Simulation summary

Task: estimate the SG4 result for substitutional Cd on the Ru site (site 2 of 2) in Ru$_2$Si (Pnma, #62) (1 in 16).
Answer: density of states within about 0.4 eV of the Fermi level 0.772 states/eV per atom

Task: estimate the vdW-DF-C09 result for W$_3$P (C2, #5).
Answer: density of states within about 0.4 eV of the Fermi level 0.596 states/eV per atom

Q: What does HSE06 give for SrMg$_2$Rh (Cmcm, #63)?
A: The density of states within about 0.4 eV of the Fermi level is 0.415 states/eV per atom.

Q: What does SCAN+rVV10 give for Ag$_2$AlInSe$_4$ (Pm, #6) (1 + 1 superlattice)?
A: The density of states within about 0.4 eV of the Fermi level is 0.054 states/eV per atom.

Q: What does GGA-PBEsol give for a neutral Si-site vacancy (next to 4 C) in disilicon carbide (I$\bar{4}$m2, #119) (54-atom cell)?
A: The density of states within about 0.4 eV of the Fermi level is 0.202 states/eV per atom.

Q: What does vdW-DF-cx give for SrRu2GeAs (I4mm)?
A: The density of states within about 0.4 eV of the Fermi level is 0.520 states/eV per atom.

Task: estimate the rVV10 result for Hf$_3$Ti$_3$TeS$_5$Se$_6$ (P31m, #157) (close pair).
Answer: density of states within about 0.4 eV of the Fermi level 0.382 states/eV per atom and interaction energy of the pair (negative for attraction) -0.052 eV

Q: What does HISS give for Ni3Si (Pm-3m)?
A: The density of states within about 0.4 eV of the Fermi level is 0.403 states/eV per atom.

Task: estimate the r²SCAN result for ZrTi$_2$N$_4$ (Cmcm, #63).
Answer: density of states within about 0.4 eV of the Fermi level 0.074 states/eV per atom

In the lab, RbCoF3 (phase not stated) shows an ordered moment of 3 μB (for Co, 4.2 K).
Task: estimate the r²SCAN result for RbCoF3 (P4/mmm).
Answer: density of states within about 0.4 eV of the Fermi level 0.714 states/eV per atom and largest spin moment on one atom 2.736 μB

Task: estimate the LDA result for a neutral Ni vacancy in Hf3Fe2Ni (P4/mmm) (24-atom cell).
Answer: density of states within about 0.4 eV of the Fermi level 0.809 states/eV per atom

Q: What does GGA-PBEsol give for GeSn$_2$C$_3$ (P1, #1)?
A: The density of states within about 0.4 eV of the Fermi level is 0.252 states/eV per atom.

Q: What does r²SCAN give for Ta$_3$In$_2$Se$_6$ (R32, #155)?
A: The density of states within about 0.4 eV of the Fermi level is 0.311 states/eV per atom.

Q: What does r²SCAN give for WGe$_5$C$_6$ (C222, #21)?
A: The density of states within about 0.4 eV of the Fermi level is 0.305 states/eV per atom.

Q: What does r2SCAN+SOC give for neutral antisite Ag on the Rh sublattice in Rh$_2$AgZn$_3$ (P4/mmm, #123) (24-atom cell)?
A: The density of states within about 0.4 eV of the Fermi level is 0.267 states/eV per atom.

Q: What does HSEsol give for Sn substituting for Ti in Ti2In5 (P4/mbm) (1 in 8)?
A: The density of states within about 0.4 eV of the Fermi level is 0.455 states/eV per atom.